Computed values

With r²SCAN with HSE06 band edges, we obtain for La-site Zr in orthorhombic LaTmO3 (space group Pnma) (remark: 4f levels left out) a (+1/0) donor level above the valence band of 4.94 eV, a (+1/0) donor level below the conduction band of 1.51 eV, a (-2/-3) triple acceptor level above the valence band of 5.72 eV and a (-2/-3) triple acceptor level below the conduction band of 0.72 eV. Calculations on trigonal In4N2PSb (space group P3m1) ((0001)-plane biaxial strain: -3%) with HSEsol yield a V/N of 20.5 Å3/atom. With a model fitted to full electron-phonon transport (PBEsol, on bands fitted to HSE06's, with spin-orbit coupling), we obtain for zinc-blende beryllium telluride a peak directionally averaged thermoelectric power factor for holes, predicted by a model fit to full matrix elements of 36 μW/(cm K²). Calculations on orthorhombic SrSbF5 (011) (space group Pbcm) (outermost layer F, subsurface 2 F) with DFT-r2SCAN yield a depth of empty surface states below the conduction band minimum of 1.00 eV and a mean tensile surface stress (τ11 + τ22)/2 of 0.8 N/m.